[r2SCAN meta-GGA] PrCu2In [Fm-3m] (remark: metallic, and in good metals electrons carry most of the heat): bulk modulus divided by modulus of rigidity = 2.76, speed of longitudinal sound waves = 3.92 km/s, v_t = 1.94 km/s, Debye velocity = 2.18 km/s, Debye temperature θ_D = 241 K, amorphous limit of the lattice thermal conductivity = 0.60 W m⁻¹ K⁻¹